{"formula": "Mg2GeO4 (110) [Fd-3m]/Li3NbO4 (110) [I-43m] stack", "xc": "r²SCAN+rVV10", "W_sep [J/m²]": 1.24, "d_min (film–substrate) [Å]": 1.82, "interface dipole barrier [eV]": -0.525}
{"formula": "P63/mmc Be(0001) on Fm-3m MgO(100)", "xc": "r²SCAN+rVV10", "remark": "this method failed a lab check: work of separation", "W_sep [J/m²]": 0.653}
{"formula": "BaNbO3 (100) [Pm-3m]/AgIn5Se8 (001) [P-42m] stack", "xc": "r²SCAN+rVV10", "remark": "this method failed a lab check: work of separation", "W_sep [J/m²]": 1.07}
{"formula": "BN (0001) [P6_3/mmc]/BaMg2Sb2 (0001) [P-3m1] stack", "xc": "r²SCAN+rVV10", "W_sep [J/m²]": 0.39, "d_min (film–substrate) [Å]": 2.62, "interface dipole barrier [eV]": -1.19}
{"formula": "P63/mcm Hf5Si3(10-10) on P63/mmc Mg(0001)", "xc": "r²SCAN+rVV10", "W_sep [J/m²]": 2.40, "d_min (film–substrate) [Å]": 2.66, "contact potential [eV]": -0.128}
{"formula": "GaN (111)A [F-43m]/SiC (111)B [F-43m] stack, lattice match 3", "xc": "r²SCAN+rVV10", "W_sep [J/m²]": 7.27, "closest approach of atoms across the junction [Å]": 1.88}
{"formula": "Ru7B3 (10-10) [P6_3mc]/TiAl3 (101) [I4/mmm] stack", "xc": "r²SCAN+rVV10", "W_sep [J/m²]": 4.88, "d_min (film–substrate) [Å]": 2.28, "contact potential [eV]": 0.33}
{"formula": "ThOS (001) [P4/nmm]/MgAl2C2 (0001) [P-3m1] stack", "xc": "r²SCAN+rVV10", "W_sep [J/m²]": 0.668, "d_min (film–substrate) [Å]": 2.40, "interface dipole barrier [eV]": 0.756}
{"formula": "Pbcn Mo2C(101) on Fm-3m InTe(110)", "xc": "r²SCAN+rVV10", "W_sep [J/m²]": 2.22, "d_min (film–substrate) [Å]": 2.38, "contact potential [eV]": -0.41}
{"formula": "Ca2Ta2O7 (110) [Fd-3m]/LuNiSb (110) [F-43m] stack", "xc": "r²SCAN+rVV10", "W_sep [J/m²]": 1.07, "d_min (film–substrate) [Å]": 2.05, "interface dipole barrier [eV]": -0.09}
{"formula": "Cs2O (0001) [R-3m]/LaAlO3 (110) [Pm-3m] stack", "xc": "r²SCAN+rVV10", "W_sep [J/m²]": 0.32, "d_min (film–substrate) [Å]": 3.30, "interface dipole barrier [eV]": -1.10}
{"formula": "Ho (10-10) [P6_3/mmc]/ZnSnF6 (01-12) [R-3] stack", "xc": "r²SCAN+rVV10", "remark": "this method failed a lab check: work of separation", "W_sep [J/m²]": 7.63}
{"formula": "Pt (111) [Fm-3m]/AgGaTe2 (101) [I-42d] stack", "xc": "r²SCAN+rVV10", "remark": "this method failed a lab check: work of separation", "W_sep [J/m²]": 2.06}
{"formula": "Zr2InN (0001) [P6_3/mmc]/TiO2 (110) [P4_2/mnm] stack", "xc": "r²SCAN+rVV10", "remark": "this method failed a lab check: work of separation", "W_sep [J/m²]": 3.60}
{"formula": "LaRh (010) [Cmcm]/BeO2H2 (001) [P2_12_12_1] stack", "xc": "r²SCAN+rVV10", "remark": "this method failed a lab check: work of separation", "W_sep [J/m²]": 0.565}
{"formula": "Pm-3m LaMg(110) on I-42d MgSiAs2(110), fit 2", "xc": "r²SCAN+rVV10", "remark": "this method failed a lab check: work of separation", "W_sep [J/m²]": 1.86}
{"formula": "AlSb (110) [F-43m]/CaSnO3 (100) [Pnma] stack", "xc": "r²SCAN+rVV10", "W_sep [J/m²]": 1.56, "d_min (film–substrate) [Å]": 1.72, "interface dipole barrier [eV]": -0.39}
{"formula": "MgCl2 (0001) [P-3m1]/Li2Te (111) [Fm-3m] stack", "xc": "r²SCAN+rVV10", "W_sep [J/m²]": 0.172, "d_min (film–substrate) [Å]": 3.11, "interface dipole barrier [eV]": -0.177}
{"formula": "Ru (10-10) [P6_3/mmc]/Ta2N (10-10) [P-31m] stack, lattice match 4", "xc": "r²SCAN+rVV10", "W_sep [J/m²]": 4.81, "d_min (film–substrate) [Å]": 2.11, "contact potential [eV]": 0.624}
{"formula": "HfSi2 (010) [Cmcm]/BaTiO3 (100) [Amm2] stack", "xc": "r²SCAN+rVV10", "remark": "this method failed a lab check: work of separation", "W_sep [J/m²]": 2.28}
{"formula": "MoO2 (10-1) [P2_1/c]/La (111) [Fm-3m] stack", "xc": "r²SCAN+rVV10", "W_sep [J/m²]": 3.49, "d_min (film–substrate) [Å]": 2.25, "contact potential [eV]": 1.45}
{"formula": "AlF3 (0001) [R-3c]/MoTe2 (0001) [P6_3/mmc] stack", "xc": "r²SCAN+rVV10", "W_sep [J/m²]": 0.183, "d_min (film–substrate) [Å]": 3.19, "interface dipole barrier [eV]": 0.0761}
{"formula": "Nb6C5 (110) [C2/m]/Ba2ZnBi2 (011) [Ibam] stack", "xc": "r²SCAN+rVV10", "remark": "this method failed a lab check: work of separation", "W_sep [J/m²]": 1.84}
{"formula": "Ag (111) in contact with BaO-terminated BaSnO3 (001)", "xc": "r²SCAN+rVV10", "remark": "this method failed a lab check: a work of adhesion's change between two substrates", "W_sep [J/m²]": 0.57, "work of adhesion (capped at twice the metal surface energy) [J/m²]": 0.57, "Young–Dupré contact angle [°]": 123}
{"formula": "Ir(001) on CaMoO4(001) (scheelite structure)", "xc": "r²SCAN+rVV10", "remark": "this method failed a lab check: a work of adhesion's change between two substrates", "W_sep [J/m²]": 1.30, "work of adhesion (capped at twice the metal surface energy) [J/m²]": 1.30, "Young–Dupré contact angle [°]": 129}
{"formula": "R-3m RbTmS2(0001) on Pnma YF3(101)", "xc": "r²SCAN+rVV10", "W_sep [J/m²]": 0.25, "d_min (film–substrate) [Å]": 2.96, "interface dipole barrier [eV]": -0.68}
{"formula": "Fm-3m Rh(111) on P63/mmc WS2(0001)", "xc": "r²SCAN+rVV10", "remark": "this method failed a lab check: work of separation", "W_sep [J/m²]": 1.41}
{"formula": "Pm-3m Ti3InN(100) on I4/mmm Bi2O2Te(103)", "xc": "r²SCAN+rVV10", "remark": "this method failed a lab check: work of separation", "W_sep [J/m²]": 2.69}
{"formula": "BaO (100) [Fm-3m]/WSe2 (0001) [P6_3/mmc] stack", "xc": "r²SCAN+rVV10", "W_sep [J/m²]": 0.412, "d_min (film–substrate) [Å]": 3.55, "interface dipole barrier [eV]": -0.723}
{"formula": "W2C (010) [Pbcn]/Mo5Si3 (101) [I4/mcm] stack", "xc": "r²SCAN+rVV10", "W_sep [J/m²]": 5.37, "d_min (film–substrate) [Å]": 2.11, "contact potential [eV]": 0.408}
{"formula": "In (101) in contact with SrVO3 (110)", "xc": "r²SCAN+rVV10", "W_sep [J/m²]": 0.62, "work of adhesion (capped at twice the metal surface energy) [J/m²]": 0.62, "Young–Dupré contact angle [°]": 79, "vertical distance across the interface [Å]": 2.32}
{"formula": "Al (111) in contact with Pt2Si (101)", "xc": "r²SCAN+rVV10", "remark": "this method failed its lab check", "W_sep [J/m²]": 2.73, "work of adhesion (capped at twice the metal surface energy) [J/m²]": 2.06, "Young–Dupré contact angle [°]": 0}